Crystal & Symmetry & Case & Functional & Remark & Result \\
\hline
Ti$_{4}$GeSi$_{3}$ & No. 11 & (1 0 0) surface plane, Ti$_{2}$Si$_{2}$ termination above GeSi & DFT (r2SCAN) & - & outer atoms move out from slab middle (Si) 0.00 Å; outer atoms move out from slab middle (Ti) -0.17 Å \\
Na$_{2}$AcIO$_{6}$ & No. 14 & - & hybrid DFT (HSE06) & - & computed least direct gap 4.83 eV; computed band gap with spin-orbit coupling 4.43 eV; computed least direct gap with spin-orbit coupling 4.84 eV \\
CsNaSeO$_{4}$ & No. 173 & - & DFT (r2SCAN) & - & electrons per atom (filled shells, Cs 5p) 6.0; band centre from the valence band top (filled shells, Cs 5p) -5.70 eV; electrons per atom (filled shells, Se 4p) 1.4; band centre from the valence band top (filled shells, Se 4p) -4.67 eV; electrons per atom (filled shells, O 2p) 5.0; band centre from the valence band top (filled shells, O 2p) -1.61 eV \\
La$_{3}$YGe$_{2}$C & No. 71 & - & DFT (r2SCAN) & - & elastic constant (C44) 32.7 GPa; elastic constant (C55) 25.6 GPa; elastic constant (C66) 41.9 GPa \\
6H-Ba$_{3}$EuRu$_{2}$O$_{9}$ & - & - & DFT (r2SCAN) & - & mean Bader charge (Ba) 1.61 e; mean Bader charge (Eu) 1.94 e; mean Bader charge (Ru) 1.96 e; mean Bader charge (O) -1.19 e \\
Ra$_{3}$SrPo$_{4}$ & No. 65 & - & r²SCAN+rVV10 & - & electron mass (along b) 0.37 m_e; electron mass (along a) 0.41 m_e; electron mass (along c) 0.42 m_e \\
MgCdSi$_{2}$P$_{4}$ & No. 82 & - & r²SCAN+SOC & - & undoped conductivity over relaxation time (a, 900 K) 0.00019 ×10¹⁸ per Ω m s; undoped conductivity over relaxation time (c, 900 K) 0.00015 ×10¹⁸ per Ω m s \\
antifluorite potassium telluride & - & Te-site vacancy & r²SCAN+rVV10 with HSE06 band edges & further charges may be stable & emission width at 300 K (electron capture at charge +2) 0.42 eV \\
CuZnP$_{4}$O$_{12}$ & No. 15 & - & DFT (r2SCAN) & - & bulk over shear modulus 1.90; longitudinal sound speed 5.71 km/s; transverse sound speed 3.18 km/s; mean sound speed 3.54 km/s; Debye temperature 464 K; minimum lattice thermal conductivity 1.3 W/(m K) \\
Ti$_{2}$FeRhSb$_{2}$ & No. 160 & (10$\bar{1}$1) surface plane, Sb termination above Ti and Fe and, on the other side, Rh termination above Ti & DFT (r2SCAN) & - & mean surface energy 1.81 J/m²; mean tensile surface stress averaged over directions 1.4 N/m \\
Pd6AuGa2 & Fmmm & - & DFT (r2SCAN) & - & mean Bader charge (Pd) -0.20 e; mean Bader charge (Au) -0.27 e; mean Bader charge (Ga) 0.74 e \\
PtAuIn$_{2}$ & No. 164 & - & DFT (r2SCAN) & - & states at the Fermi level per eV per atom of its element (Pt 5d) 0.18; states at the Fermi level per eV per atom of its element (Au 5d) 0.062; states at the Fermi level per eV per atom of its element (In 5s) 0.085; states at the Fermi level per eV per atom of its element (In 5p) 0.45 \\
Gd–GaP(100) interface & - & - & r²SCAN with HSE06 band edges & this method failed a lab check: a barrier's change between two contacts on one III–V crystal; this method failed a lab check: a barrier's change between two nitrides or other such compounds on Si or Ge; 4f levels left out & electron barrier 0.858 eV; hole barrier 1.38 eV \\
CaYRh$_{2}$Ga & No. 44 & (0 0 1) surface plane, Ca termination above Rh$_{2}$Ga and, on the other side, Y termination above Rh$_{2}$Ga & DFT (r2SCAN) & - & mean surface energy 1.00 J/m²; mean tensile surface stress averaged over directions 1.8 N/m \\
Ru$_{2}$CuAl$_{3}$ & No. 65 & same cell size and shape as Ru$_{2}$AuAl$_{3}$ & hybrid DFT (HSE06) & - & density of states within about 0.2 eV of the Fermi level 0.233 states/eV per atom \\
Ti3MoNi & Cmcm & - & DFT (r2SCAN) & - & reflectance (450 nm) 59 %; reflectance (550 nm) 60 %; reflectance (633 nm) 63 %; reflectance (650 nm) 63 % \\